According to DFT (PBEsol), K₅H₄F in No. 166 (+1.2% shear deformation between [0001] and [112̄0]) has a min. optical phonon freq. at Γ (imag. as negative) of 49.84 cm⁻¹.

At the PET-MAD-S 1.6 (machine-learned potential) level, VMoSi₃Ge in No. 8 ((100) biaxial strain, ε = +1.5%) shows a min. optical phonon freq. at Γ (imag. as negative) of 171.9 cm⁻¹.

At the hybrid DFT (HSE06) level, MnFe3 in Pm-3m shows a min. optical phonon freq. at Γ (imag. as negative) of 192.8 cm⁻¹.

According to DFT (PBEsol), Ti2Rh in I4/mmm (-0.5% biaxial strain in the (100) plane) has a min. optical phonon freq. at Γ (imag. as negative) of 178.8 cm⁻¹.

At the hybrid DFT (HSE06) level, BaLaPd₂P₂ in No. 164 (at a pressure of 1.5 GPa) shows a min. optical phonon freq. at Γ (imag. as negative) of 70.99 cm⁻¹.

At the MACE-MPA-0 (machine-learned potential) level, Ru₂AlNi in No. 25 shows a min. optical phonon freq. at Γ (imag. as negative) of 128.1 cm⁻¹.

At the HISS level, TaNbMo4 in P-3m1 shows a min. optical phonon freq. at Γ (imag. as negative) of 168.0 cm⁻¹.

According to DFT (PBEsol), InGa5P3As3 in P3m1 (on the lattice of InGa5P3Sb3) has a min. optical phonon freq. at Γ (imag. as negative) of 37.56 cm⁻¹.